{"formula": "monoclinic CuGaO2", "sg": "C2, monoclinic", "case": "I-4 atomic arrangement", "xc": "SevenNet-0 (machine-learned potential)", "remark": "doubtful: a label or description may not fit the structure that was computed", "energy relative to the I-42d ordering [meV/atom]": -7.276}